Calculated properties

## AlNbTi in P63/mmc, no. 194
PBEsol+DMFT results
largest paramagnetic-state d-shell local moment at long times: 0.083 μ_B
maximum instantaneous local moment of a d shell: 1.731 μ_B
quasi-particle mass in units of the bare band mass: 1.138

## RhAsS in Pmn21, no. 31
PBEsol+DMFT results
largest paramagnetic-state d-shell local moment at long times: 0.000 μ_B
maximum instantaneous local moment of a d shell: 1.178 μ_B

## TiAuZn4 in P6/mmm
PBEsol+DMFT results
largest paramagnetic-state d-shell local moment at long times: 0.383 μ_B
maximum instantaneous local moment of a d shell: 1.828 μ_B
quasi-particle mass in units of the bare band mass: 1.260

## Nb3MgO8 in Cm, no. 8
PBEsol+DMFT results
largest paramagnetic-state d-shell local moment at long times: 0.128 μ_B
maximum instantaneous local moment of a d shell: 1.407 μ_B

## ZnMo2O4 in Fd-3m, no. 227, -0.75% uniaxial strain along [110]
PBEsol+DMFT results
largest paramagnetic-state d-shell local moment at long times: 0.469 μ_B
maximum instantaneous local moment of a d shell: 1.795 μ_B
quasi-particle mass in units of the bare band mass: 1.522

## AgCrY2C in P4/mmm, no. 123, neutral Y vacancy (VY), 30-atom cell
PBEsol+DMFT results
largest paramagnetic-state d-shell local moment at long times: 2.840 μ_B
maximum instantaneous local moment of a d shell: 3.198 μ_B

## PtTiGe in P42/mmc, no. 131
PBEsol+DMFT results
largest paramagnetic-state d-shell local moment at long times: 0.168 μ_B
maximum instantaneous local moment of a d shell: 1.614 μ_B
quasi-particle mass in units of the bare band mass: 1.175

## SnCo2Cr in Fm-3m, no. 225
PBEsol+DMFT results
largest paramagnetic-state d-shell local moment at long times: 3.319 μ_B
maximum instantaneous local moment of a d shell: 3.597 μ_B

## inverse Heusler CoFe2Ge, -2% biaxial strain in the (110) plane
PBEsol+DMFT results
largest paramagnetic-state d-shell local moment at long times: 2.416 μ_B
maximum instantaneous local moment of a d shell: 2.652 μ_B

## Ti2RuO6 in P312, no. 149, -1.5% biaxial strain in the (0001) plane
PBEsol+DMFT results
largest paramagnetic-state d-shell local moment at long times: 1.529 μ_B
maximum instantaneous local moment of a d shell: 1.986 μ_B

## Al2MnFe4 in R-3m, no. 166, at 2 GPa
PBEsol+DMFT results
largest paramagnetic-state d-shell local moment at long times: 1.720 μ_B
maximum instantaneous local moment of a d shell: 2.491 μ_B

## AlCuPtIr in F-43m, no. 216, substitutional Pd on the Pt site (PdPt), 1 in 8
PBEsol+DMFT results
largest paramagnetic-state d-shell local moment at long times: 0.005 μ_B
maximum instantaneous local moment of a d shell: 0.700 μ_B

## orthorhombic perovskite VCaO3
PBEsol+DMFT results
largest paramagnetic-state d-shell local moment at long times: 0.424 μ_B
maximum instantaneous local moment of a d shell: 1.572 μ_B
quasi-particle mass in units of the bare band mass: 1.671

## In3Ir2TiZr2 in Amm2, no. 38
PBEsol+DMFT results
largest paramagnetic-state d-shell local moment at long times: 0.070 μ_B
maximum instantaneous local moment of a d shell: 1.575 μ_B
quasi-particle mass in units of the bare band mass: 1.037

## tetragonal spinel GeCu2O4, substitutional Se on the Cu site (SeCu), 1 in 8
PBEsol+DMFT results
remark: not the ground state
largest paramagnetic-state d-shell local moment at long times: 0.849 μ_B
maximum instantaneous local moment of a d shell: 0.939 μ_B

## Ir7Mn4Ge6 in Im-3m, no. 229, substitutional Cu on the Ir site (CuIr) (6-fold site), 1 in 14
PBEsol+DMFT results
remark: not the ground state
largest paramagnetic-state d-shell local moment at long times: 3.845 μ_B
maximum instantaneous local moment of a d shell: 3.955 μ_B